Calculated properties

r²SCAN gives Ta₃Nb₃Sn₂ (Pmm2) a heat of formation of -0.16 eV/atom. r²SCAN predicts that LiBi₂NbSe₆ (C2/m) (remark: doubtful: it includes the strain energy of another functional's geometry) has a heat of formation of -0.57 eV/atom. HSE06 gives Ti₂TaMo₃ (P3m1) (remark: doubtful: it includes the strain energy of another functional's geometry) a heat of formation of -0.09 eV/atom. r²SCAN gives MgAuGa (F-43m) a heat of formation of -0.43 eV/atom.